Computed values

- rubidium cobalt scandium bromide RbCo₂ScBr₈ (C2/m): r²SCAN+U+rVV10 volume of the unit cell 757.9 Å³, number of atoms in the cell 24
- C2 N2 Nb3 V1 (P3m1): SevenNet-0 (machine-learned potential) volume of the unit cell 87.57 Å³, number of atoms in the cell 8
- cobalt platinum silicide CoPt₂Si₆ (Immm): MACE-MPA-0 (machine-learned potential) volume of the unit cell 274.3 Å³, number of atoms in the cell 18
- silver(I) cyanide (P6mm): optB88-vdW (remark: doubtful: it relaxed to a cell whose proportions differ from the given one's by over 8%) volume of the unit cell (Z = 1) 53.30 Å³
- scandium indium zirconium carbide ScInZr₂C₄ (Cmmm): HSE06 volume of the unit cell (Z = 2) 208.8 Å³, volume per atom 13.05 Å³
- barium lanthanum cobalt arsenide BaLaCo₄As₄ (P4/mmm): r²SCAN volume of the unit cell 186.0 Å³, number of atoms in the cell 10
- Zr2CdB3 (P-3m1): r²SCAN volume of the unit cell 158.6 Å³, number of atoms in the cell 12
- Mo-Au compound Mo₂Au (I4/mmm): LDA volume of the unit cell 92.65 Å³, number of formula units Z 2
- La-Zn-Ga compound LaZnGa₃ (I4mm): rVV10 volume of the unit cell 207.8 Å³, number of atoms in the cell 10
- calcium iridium nitride Ca₄IrN₃ (P2₁/m): r²SCAN volume of the unit cell 289.1 Å³, number of formula units Z 2
- C7 Si1 (P4̄3m): MACE-MPA-0 (machine-learned potential) volume of the unit cell (Z = 1) 54.65 Å³
- Ba1 N8 O1 Si6 (Imm2): r²SCAN volume of the unit cell 381.9 Å³, number of atoms in the cell 32